DFT results

Ge$_{2}$O$_{8}$SnZr (P2/m, monoclinic)
functional: SevenNet-0 (machine-learned potential)
unit cell volume (12 atoms): 135.7 Å³

Ni3PdIn4 (Im-3m)
functional: PET-OMAD-S (machine-learned potential)
unit-cell volume (Z = 2): 249.3 Å³

AuAlS2 (C2/m)
functional: PBEsol+D3(BJ)
cell volume V: 148.1 Å³
number of formula units Z: 2

Co$_{4}$InPd$_{5}$ (P4/mmm, tetragonal)
functional: MACE-MPA-0 (machine-learned potential)
unit cell volume (Z = 1): 143.9 Å³
volume per atom: 14.39 Å³

Na3Sr2UTe6 (C2/m)
functional: r²SCAN+rVV10
cell volume V (Z = 2): 805.0 Å³

Fe$_{4}$Nb$_{2}$NiZr (R3m, rhombohedral)
functional: r2SCAN
unit cell volume (hexagonal axes, Z = 9): 1027 Å³

LaTaO$_{4}$ (lanthanum orthotantalate) (P$\bar{4}$m2, tetragonal)
functional: r2SCAN
cell volume V (Z = 1): 75.25 Å³

CuGaNiSr (R3m, rhombohedral)
functional: r2SCAN
cell volume (hexagonal axes, 12 atoms): 239.9 Å³

Zr4CuInN2 (P-6m2)
functional: r2SCAN
conventional cell volume (Z = 1): 132.0 Å³

CdSe$_{2}$Tl$_{2}$ (P$\bar{3}$m1, trigonal)
functional: r²SCAN+rVV10
conventional cell volume: 140.3 Å³
number of formula units Z: 1

Y2PtSi (Amm2)
functional: r2SCAN
unit cell volume (8 atoms): 178.6 Å³

Cs2Na2Se (R-3m)
functional: PBEsol
unit cell volume (hexagonal axes): 707.2 Å³
number of atoms in the cell: 15

geikielite (magnesium titanium trioxide) (R$\bar{3}$, rhombohedral)
functional: MACE-MPA-0 (machine-learned potential)
conventional cell volume (hexagonal axes): 319.1 Å³
number of formula units Z: 6

HfTa$_{2}$W$_{4}$ (R$\bar{3}$m, rhombohedral)
functional: r2SCAN
unit-cell volume (hexagonal axes, 126 atoms): 2249 Å³

AgLaSeTe (R$\bar{3}$m, rhombohedral)
functional: r²SCANh
unit cell volume (hexagonal axes): 714.0 Å³
number of formula units Z: 6

413 MAX phase AlN$_{3}$Ti$_{4}$
functional: PET-MAD-S 1.6 (machine-learned potential)
volume of the unit cell: 180.7 Å³
number of formula units Z: 2

ScNi6Bi (P4/mmm)
functional: SevenNet-l3i5 (machine-learned potential)
volume of the conventional unit cell (Z = 1): 107.5 Å³

BaNbO$_{6}$ScSr (Cm, monoclinic)
functional: PBEsol
cell volume (20 atoms): 266.9 Å³

Co3Pt2Pd2 (I4/mmm)
functional: r2SCAN
volume of the unit cell: 187.6 Å³
number of atoms in the cell: 14

S$_{4}$SnTi (I$\bar{4}$, tetragonal)
functional: PBEsol
unit cell volume: 303.2 Å³
number of atoms in the cell: 12

Ag$_{6}$CaLa$_{2}$ (P6/mmm, hexagonal)
functional: HSE06
unit cell volume (9 atoms): 225.7 Å³

Cs$_{2}$O$_{11}$Pb$_{2}$Si$_{4}$ (C2/m, monoclinic)
functional: r2SCAN
unit-cell volume: 688.9 Å³
number of formula units Z: 2

CrMnTa$_{4}$ (Amm2, orthorhombic)
functional: r2SCAN
volume of the conventional unit cell: 187.9 Å³
number of formula units Z: 2

alpha-AlC$_{2}$Ti$_{3}$
functional: PBEsol
unit cell volume (Z = 2): 149.0 Å³

AgCd (Pm-3m)
functional: PBEsol+D3(BJ)
conventional cell volume: 34.78 Å³
number of atoms in the cell: 2

YS$_{2}$ (yttrium disulfide) (P2$_{1}$/c, monoclinic)
functional: HSE06
cell volume: 240.0 Å³
number of atoms in the cell: 12

Al$_{4}$CaZn$_{3}$ (P4/mmm, tetragonal)
functional: PBEsol
cell volume V (Z = 1): 145.6 Å³

BiSbYb (Amm2, orthorhombic)
functional: MACE-MPA-0 (machine-learned potential)
volume of the unit cell (12 atoms): 359.3 Å³
volume per atom: 29.94 Å³

Fe$_{2}$PdRu (Pmmm, orthorhombic)
functional: PET-OMat-S (machine-learned potential)
unit cell volume (4 atoms): 52.51 Å³

AsPScTi (P4/nmm, tetragonal)
functional: r²SCAN+rVV10
unit cell volume (Z = 2): 142.1 Å³

chalcopyrite silver gallium disulfide
functional: MS2
unit cell volume (Z = 4): 344.3 Å³
volume per atom: 21.52 Å³

BiO$_{6}$Pb$_{2}$Ta (C2/m, monoclinic)
functional: PBEsol
volume of the unit cell: 297.4 Å³
number of formula units Z: 2